Simulation summary

Q: What does r2SCAN give for WB6 (space group Pmm2, #25)?
A: The unit cell volume is 292.9 Å³ and the number of atoms in the cell is 35.

Task: estimate the EAM (force field) result for Mo5W3 (space group Cmm2, #35).
Answer: volume of the conventional unit cell 252.1 Å³ and number of formula units Z 2